Computed values

Within r²SCAN+rVV10, amorphous Si₀.₅₁₉N₀.₄₈₁:H (19 at.% H, 2.081 g/cm3) (remark: a learned potential made the glass) is found to have an elastic modulus (E) of 101.419 GPa, an average distance between bonded atoms of 1.824 Å, a formation energy per atom of -0.657 eV atom⁻¹ and a calculated pressure of -2.731 GPa.
Within r²SCAN+rVV10, amorphous Si₀.₃₃₃C₀.₅N₀.₁₆₇:H (40 at.% H, 2.137 g/cm3) (remark: a learned potential made the glass) is found to have an elastic modulus (E) of 124 GPa, a CN_avg of 3.71, an average distance between bonded atoms of 1.782 Å, a formation energy per atom of -0.154 eV atom⁻¹ and a calculated pressure of 2.8 GPa.
Measurements on GdN (Fm-3m) find a density of 9.1 g/cm³ (cubic, 298 K). Within r2SCAN, GdN (Fm-3m) is found to have an elastic modulus (E) of 276 GPa, a lateral contraction ratio ν of 0.21, a ρ_calc of 9.24 g/cc, a bulk modulus B of 159 GPa, an elastic anisotropy index Aᵁ of 0.00 and a B/G ratio of 1.40.
Within r²SCAN+rVV10, amorphous B66H21C8N5 at 2.464 g/cm³ (remark: a learned potential made the glass) is found to have an elastic modulus (E) of 367.969 GPa, a CN_avg of 5.539, an average distance between bonded atoms of 1.716 Å, a formation energy per atom of 0.178 eV atom⁻¹ and a calculated pressure of 19.736 GPa.